DFT results

When NiPt2AgCu4 in Pmm2 is calculated with EAM (force field), the unit cell volume is 101.6 Å³ and the number of atoms in the cell is 8. When MgTa2Zr in P4mm is calculated with WC, the unit cell volume (4 atoms) is 77.78 Å³. We ran hybrid DFT (HSE06) on CoPt2Cu3 in Cmcm (remark: doubtful) and found that its unit cell volume is 322.5 Å³ and its number of formula units Z is 4. We ran DFT-PBE on HfVO4 in I41md and found that its unit cell volume (24 atoms) is 273.8 Å³. When LaAgAlSi2 in I4mm is calculated with r2SCAN+D3(BJ)-ATM, the unit cell volume (10 atoms) is 198.4 Å³ and the volume per atom is 19.84 Å³. We ran DFT (LDA) on RuPdP in F-43m and found that its unit cell volume (12 atoms) is 166.8 Å³. We ran DFT (r2SCAN) on CsSc21B24Sb6N6 in P-62m and found that its unit cell volume (58 atoms) is 810.8 Å³ and its volume per atom is 13.98 Å³. When sodium perrhenate (NaReO4) in F-43m is calculated with DFT (r2SCAN), the unit cell volume (24 atoms) is 782.6 Å³. When antifluorite beryllium carbide is calculated with DFT-PBEsol, the unit cell volume (12 atoms) is 80.10 Å³. When CsK2I3 in P-3m1 is calculated with DFT-PBEsol, the unit cell volume is 282.4 Å³ and the number of formula units Z is 1. When B3 beryllium selenide is calculated with DFT-PBEsol, the unit cell volume is 136.0 Å³, the number of atoms in the cell is 8 and the volume per atom is 17.00 Å³. We ran DFT-PBEsol on cubic dizirconium carbide and found that its unit cell volume (48 atoms) is 812.5 Å³ and its volume per atom is 16.93 Å³.